Computed values

Q: What does rigid-ion Morse (force field) give for orthorhombic BaTiO3 (remark: doubtful)?
A: The cell volume is 128.3 Å³ and the number of formula units Z is 2.

Task: estimate the DFT-r2SCAN result for In2SiClF5 in I4mm.
Answer: volume of the conventional unit cell (18 atoms) 333.4 Å³ and volume per atom 18.52 Å³